With GGA-PBEsol, we obtain for rhombohedral Al₆Si₅ in R3̄c a unit cell volume (hexagonal axes) of 1255 Å³, a number of atoms in the cell of 66 and a volume per atom of 19.02 Å³.
Calculations on tetragonal K₂TiWN₄ in I4̄ with WC yield a cell volume V (Z = 2) of 276.1 Å³.
With EAM (force field), we obtain for CoPd2Ni9 in P4/mmm a unit cell volume of 140.0 Å³ and a number of atoms in the cell of 12.
With GGA-PBEsol, we obtain for FeVO3 in R3c (remark: doubtful) a volume of the conventional unit cell (hexagonal axes, Z = 6) of 290.1 Å³.
With r2SCAN meta-GGA, we obtain for rock-salt GeSe in Fm-3m a cell volume V (8 atoms) of 176.3 Å³.
With PBE+D3(BJ), we obtain for orthorhombic K₂AuP in Cmcm a cell volume V (16 atoms) of 427.2 Å³.
Calculations on tetragonal NaReO₄ in I4₁/a with GGA-PBEsol yield a unit-cell volume of 334.5 Å³ and a number of formula units Z of 4.
Calculations on tetragonal PrScOS₂ in P4/nmm with GGA-PBEsol yield a unit cell volume of 182.3 Å³ and a number of atoms in the cell of 10.
Calculations on tetragonal URu₂Si₂ in I4/mmm with GGA-PBEsol (remark: not the ground state) yield a volume of the unit cell of 159.0 Å³ and a number of formula units Z of 2.
With r2SCAN meta-GGA, we obtain for Bi4MgO8 in P-1 a volume of the conventional unit cell (13 atoms) of 198.0 Å³ and a volume per atom of 15.23 Å³.
With r2SCAN meta-GGA, we obtain for triclinic SnCdGe₂As₄ in P1 a conventional cell volume (24 atoms) of 614.1 Å³ and a volume per atom of 25.59 Å³.
Calculations on BAlIn2N3P in Amm2 with r2SCAN+rVV10 yield a cell volume of 212.2 Å³, a number of formula units Z of 2 and a volume per atom of 13.26 Å³.
Calculations on monoclinic NaLiV₂Se₃S in C2/m with r2SCAN meta-GGA yield a volume of the unit cell of 554.2 Å³ and a number of formula units Z of 4.
With GGA-PBEsol, we obtain for monoclinic CaTl₂Cl₄ in C2/m a cell volume V (Z = 2) of 408.1 Å³ and a volume per atom of 29.15 Å³.
With r2SCAN meta-GGA, we obtain for Sn2Si4C5Ge in Cm a unit cell volume of 327.6 Å³ and a number of formula units Z of 2.
With DFT-LDA, we obtain for tetragonal Ni₂AuSn in I4/mmm a volume of the conventional unit cell of 222.4 Å³ and a number of formula units Z of 4.